Na5HCl4 in I4/mmm
functional: DFT (PBEsol)
elastic-constant Debye temperature TD: 329.4 K